According to DFT (r2SCAN), Ba2SrPd2 [R-3] has a cell volume (hexagonal axes, 45 atoms) of 1544 Å³.